When Bi4 O11 V2 [Cm, #8] is calculated with r²SCAN, the largest Pockels coefficient is 7.15 pm/V, the largest n3r is 83.0 pm/V and the largest n3r over the permittivity along the field is 4.20 pm/V.